[DFT (PBE)] Ta5W3 (Im-3m): unit cell volume (Z = 2) = 276.7 Å³
[AM05] double perovskite Cs2AgInBr6 (Fm-3m): unit cell volume = 1326 Å³, number of atoms in the cell = 40
[DFT (r2SCAN)] LiMgSb (P6_3mc): volume of the conventional unit cell = 146.0 Å³, number of atoms in the cell = 6, volume per atom = 24.34 Å³
[r2SCAN+rVV10] NbNi2CoAl2 (Pmma): unit-cell volume = 148.0 Å³, number of atoms in the cell = 12